Simulation summary

Ag2Sb2O7 in No. 12
functional: HISS
calculated energy gap: 0.00 eV

MgNi2O3 in C2/m
functional: DD-r²SCANH
calculated energy gap: 4.11 eV

MgPSeS2 in No. 12
functional: r²SCAN+rVV10
calculated energy gap: 2.80 eV

Nb2SiSe4 in No. 14
functional: HSE
calculated energy gap: 0.47 eV